Calculated properties

Calculations on the Al₃Ca/amorphous zirconia interface with r²SCAN with HSE06 band edges (remark: a learned potential made the glass; doubtful) yield a p-type Schottky barrier of 4.34 eV. With r²SCAN+rVV10 with HSE06 band edges, we obtain for Ti₃B₄ (001) (Immm)/hafnium oxide (111) (Fm3̄m) (remark: this method failed a lab check: a barrier's change between two metals on one substrate) a p-type Schottky barrier of 4.70 eV. Calculations on amorphous Ge0.7Ga0.3O1.85 on 4H-SiC with r²SCAN with hybrid band edges (remark: a learned potential made the glass) yield a valence band offset of 4H-SiC with respect to Ge₀.₇Ga₀.₃O₁.₈₅ of 3.276 eV. With r²SCAN with HSE06 band edges, we obtain for the crystalline Sc₃Hf/amorphous hafnium oxide interface, with 2 O/nm² at the interface (remark: a learned potential made the glass; doubtful) a p-type Schottky barrier of 4.526 eV.